r2SCAN run on Ca2SrBa in #63 finished: elastic constant (C11) = 24.3 GPa, elastic constant (C12) = 12.6 GPa, elastic constant (C13) = 3.2 GPa, elastic constant (C22) = 23.9 GPa, elastic constant (C23) = 4.5 GPa, elastic constant (C33) = 29.2 GPa